{"formula": "ThBiSb", "sg": "P4/nmm", "xc": "r2SCAN+rVV10", "volume of the conventional unit cell [Å³]": 184.3, "number of formula units Z": 2}
{"formula": "ordered Mg₀.₁₂₅Cd₀.₃₇₅Zn₀.₅O", "sg": "R3̄m", "xc": "DFT-PBEsol", "volume of the conventional unit cell (hexagonal axes, 48 atoms) [Å³]": 526.6}
{"formula": "cubic potassium tantalum oxide", "xc": "DFT-HSE06", "volume of the conventional unit cell (5 atoms) [Å³]": 63.34}
{"formula": "Cu2SiS2Se", "sg": "Imm2", "xc": "DFT-r2SCAN", "volume of the conventional unit cell [Å³]": 222.2, "number of formula units Z": 2, "volume per atom [Å³]": 18.52}
{"formula": "TiSiO4", "sg": "Cmmm", "xc": "DFT-HSE06", "volume of the conventional unit cell (Z = 2) [Å³]": 108.2}
{"formula": "Al₅P₄Sb", "sg": "I4̄", "xc": "revPBE+D3", "volume of the conventional unit cell [Å³]": 441.1, "number of formula units Z": 2}
{"formula": "TmMg₃", "sg": "C2/m", "xc": "DFT-PBE", "volume of the conventional unit cell [Å³]": 593.0, "number of formula units Z": 6}
{"formula": "CaMg₂AgSi", "sg": "I4mm", "xc": "DFT-PBEsol", "volume of the conventional unit cell (10 atoms) [Å³]": 217.6}
{"formula": "WMoO₆", "sg": "Pm", "xc": "rev-vdW-DF2", "volume of the conventional unit cell [Å³]": 101.8, "number of formula units Z": 1}
{"formula": "TiSiN₂O", "sg": "P2₁", "xc": "DFT-PBE", "volume of the conventional unit cell [Å³]": 143.9, "number of formula units Z": 2}
{"formula": "Sn7Ge9O24", "sg": "R3", "xc": "DFT-r2SCAN", "volume of the conventional unit cell (hexagonal axes) [Å³]": 1830, "number of formula units Z": 3}
{"formula": "rock-salt ScAs", "sg": "Fm-3m", "xc": "MS2", "volume of the conventional unit cell [Å³]": 163.5, "number of atoms in the cell": 8, "volume per atom [Å³]": 20.44}